* tetragonal Mo5Ge3 (I4/mcm): DFT (PBEsol) unit cell volume (Z = 4) 473.3 Å³, volume per atom 14.79 Å³
* ScNiZn2 (Fm-3m): PW91 conventional cell volume 236.3 Å³, number of atoms in the cell 16
* cubic HgTe (F-43m): AM05 unit-cell volume 280.4 Å³, number of atoms in the cell 8, volume per atom 35.05 Å³
* orthorhombic LiRh5In6 (Pmmn): r2SCAN+rVV10 unit-cell volume (24 atoms) 393.6 Å³
* Cu3Al (Pmmn): r2SCAN+rVV10 volume of the conventional unit cell (Z = 2) 95.41 Å³
* monoclinic Pm2Bi4O9 (C2/m): r2SCAN meta-GGA unit cell volume 462.0 Å³, number of atoms in the cell 30
* orthorhombic LuNiO3: r2SCAN+U unit-cell volume (Z = 4) 206.0 Å³, volume per atom 10.30 Å³
* monoclinic B4C (Cm): r2SCAN meta-GGA cell volume V 216.6 Å³, number of formula units Z 6, volume per atom 7.220 Å³
* natrochalcite-type RbH3Cu2S2O10: DFT (PBEsol) (remark: not the ground state) volume of the unit cell (36 atoms) 395.1 Å³, volume per atom 10.98 Å³
* Ge7Sn3 (Imm2): GFN1-xTB (tight binding) cell volume V 530.8 Å³, number of formula units Z 2
* orthorhombic MoCoGe (Pnma): DFT (PBEsol) cell volume (12 atoms) 156.2 Å³
* orthorhombic Na2FeCuAs2 (Ibam): r2SCAN+rVV10 unit cell volume 443.5 Å³, number of formula units Z 4
* cubic SiC2N4 (Pn-3m): r2SCAN meta-GGA volume of the unit cell (14 atoms) 292.9 Å³
* monoclinic Ga6AlAs6Sb (Cm): DFT (PBEsol) unit cell volume 666.3 Å³, number of atoms in the cell 28
* tetragonal BaSr2MgAs2O (I4mm): r2SCAN meta-GGA conventional cell volume 374.6 Å³, number of formula units Z 2, volume per atom 26.76 Å³
* tetragonal CoNiP (P4/nmm): MACE-MPA-0 (machine-learned potential) volume of the conventional unit cell 67.25 Å³, number of formula units Z 2, volume per atom 11.21 Å³
* rhombohedral BiOF (R-3m): HSE06 hybrid DFT unit cell volume (hexagonal axes, Z = 6) 281.2 Å³
* Hf2SnS4TeSe (Cm): rev-vdW-DF2 cell volume (18 atoms) 454.4 Å³
* tetragonal MgCdSn2As4 (I-4): SevenNet-l3i5 (machine-learned potential) volume of the unit cell (16 atoms) 465.4 Å³, volume per atom 29.08 Å³
* triclinic Au2WSiTe5 (P-1): r2SCAN+rVV10 cell volume (36 atoms) 995.0 Å³, volume per atom 27.64 Å³
* orthorhombic Ga3AlP2Bi2 (Amm2): LAK volume of the unit cell 431.5 Å³, number of atoms in the cell 16, volume per atom 26.97 Å³
* Pb2F3 (P63/mmc): r2SCAN+rVV10 unit cell volume 195.8 Å³, number of formula units Z 2, volume per atom 19.58 Å³
* rock-salt CaTe (Fm-3m): r2SCAN+rVV10 unit cell volume (8 atoms) 255.8 Å³
* triclinic GaBrCl2 (P1): HSE06+D3 unit-cell volume (8 atoms) 203.7 Å³, volume per atom 25.47 Å³